DFT results

Within r2SCAN+SOC, tetragonal Tl2HgSiSe4 (I-42m, No. 121) (remark: The undoped crystal's own electrons and holes change the coefficient by 10 μV/K or more up to 10¹⁸ per cm³ at 900 K, and the second set's often at heavier doping and lower temperature too. Those values hang on the gap, and on giving electrons and holes the same relaxation time. r2SCAN usually makes a gap too narrow. HSE06 gives these bands a gap of 1.10 eV) is found to have an intrinsic charge-carrier density (n_i, 600 K) of 9e+15 cm⁻³ and an intrinsic charge-carrier density (n_i, 900 K) of 3.3e+17 cm⁻³.

Within r2SCAN+SOC, monoclinic C6H4BrCu2N5 (Cc, No. 9) (remark: The undoped crystal's own electrons and holes change the coefficient by 10 μV/K or more up to 10¹⁸ per cm³ at 900 K, and the second set's often at heavier doping and lower temperature too. Those values hang on the gap, and on giving electrons and holes the same relaxation time. r2SCAN usually makes a gap too narrow) is found to have an intrinsic charge-carrier density (n_i, 600 K) of 3.5e+15 cm⁻³ and an intrinsic charge-carrier density (n_i, 900 K) of 4.5e+17 cm⁻³.

Within HSE06+SOC, tetragonal Ag2CdGeS4 (I-42m, No. 121) is found to have an intrinsic charge-carrier density (n_i, 900 K) of 2.1e+15 cm⁻³.

half-Heusler NbCoSn was studied in r2SCAN+SOC (remark: The undoped crystal's own electrons and holes change the coefficient by 10 μV/K or more up to 10¹⁹ per cm³ at 900 K, and the second set's often at heavier doping and lower temperature too. Those values hang on the gap, and on giving electrons and holes the same relaxation time. HSE06 gives these bands a gap of 1.41 eV), where its intrinsic charge-carrier density (n_i, 600 K) equals 9.6e+15 cm⁻³ and its intrinsic charge-carrier density (n_i, 900 K) equals 8e+17 cm⁻³.